P3221 SiO2(10-10) on R-3m NaHF2(11-20), fit 3 by r2SCAN+rVV10 → d_min (film–substrate) 1.02 Å
rhombohedral RbNdO2(10-14) covered by cubic HfRu(110) by r2SCAN+rVV10 → d_min (film–substrate) 2.03 Å, interface dipole potential 3.33 eV
orthorhombic Si2N2O(110) covered by FeB-type ZrGe(010) by r2SCAN+rVV10 → d_min (film–substrate) 2.09 Å, interface dipole potential -1.30 eV
Fm-3m TiC(100) on R-3m CuAlO2(11-20) by r2SCAN+rVV10 → d_min (film–substrate) 2.17 Å, interface dipole potential 0.145 eV
C-type Gd2O3(110) covered by tetragonal Pt2Si(101) by r2SCAN+rVV10 → d_min (film–substrate) 1.67 Å, interface dipole potential 2.19 eV
cubic PbS(100) covered by TaN(11-20) [P-62m] by r2SCAN+rVV10 → d_min (film–substrate) 2.95 Å
layered LiNbO2(0001) covered by face-centered cubic Ag(111) by r2SCAN+rVV10 → d_min (film–substrate) 2.81 Å, interface dipole potential 2.92 eV
Pm-3m Cu3Au(100) on P4/nmm WO3(001) by r2SCAN+rVV10 → d_min (film–substrate) 2.05 Å, interface dipole potential -1.55 eV
orthorhombic Ag2BaSnSe4(010) covered by cubic CoGa(111) by r2SCAN+rVV10 → d_min (film–substrate) 2.30 Å, interface dipole potential -0.468 eV
tetragonal CaHCl(001) covered by CsCl-type VTc(100) by r2SCAN+rVV10 → d_min (film–substrate) 2.49 Å, interface dipole potential 0.59 eV
tetragonal Sr3Ti2O7(001) covered by face-centered cubic Rh(100) by r2SCAN+rVV10 → d_min (film–substrate) 2.18 Å, interface dipole potential 3.21 eV
B1 MgO(100) covered by hexagonal YSi2(10-10) by r2SCAN+rVV10 → d_min (film–substrate) 1.81 Å, interface dipole potential 1.41 eV